When PbNbNO₂ in I4cm is calculated with GGA-PBEsol, the orientationally averaged electronic relative permittivity εr,∞ is 8.663 and the static refractive index n(0) averaged over directions is 2.943.
Measurements on Ca3Si2O7 (P21/c) find a density of 2.97 g/cm³ (rankinite, directly measured). We ran r²SCAN on Ca₃Si₂O₇ in P2₁/c and found that its ρ is 2.98 g/cm³, its energy above the convex hull of competing phases is 5 meV/atom and its cohesive energy Ec is 6.26 eV atom⁻¹.
When electrons in Mg2WO5 in Cmcm is calculated with r2SCAN+SOC, the thermoelectric power at 600 K and a carrier density of 1e+18 cm⁻³ is -651 μV/K, the thermoelectric power at 600 K and a carrier density of 1e+19 cm⁻³ is -454 μV/K, the thermoelectric power at 600 K and a carrier density of 1e+20 cm⁻³ is -260 μV/K and the thermoelectric power at 600 K and a carrier density of 1e+21 cm⁻³ is -102 μV/K.
When Ga₆AlP₅As₂ in R3m is calculated with PET-OMat-S (machine-learned potential), the E_f is -0.41 eV atom⁻¹.
We ran r2SCAN+D3(BJ) on Cs₂GeF₂Cl₄ in I4/mmm (at p = 4 GPa) and found that its lowest optical phonon frequency at Γ (imaginary shown as negative) is 19.28 cm-1, its orientationally averaged electronic relative permittivity εr,∞ is 2.851, its static refractive index n(0) averaged over directions is 1.689 and its ne − no is -0.072.
We ran r²SCAN on 4H-GeC (uniaxial strain ∥ [0001]: -1.5%) and found that its total (electronic + ionic) dielectric constant is 10.4.
When Ni3Sn4 in P-3m1 (on the lattice of Ge3Sn4) is calculated with r²SCAN (remark: doubtful: the average over energy may be far from the value at the Fermi level itself, and can even change the other way), the N(E) within ~0.2 eV of EF is 0.576 states/eV per atom.
When ZnAl₄As₄Se in R3m is calculated with HSE, the electron effective mass is 0.33 m₀.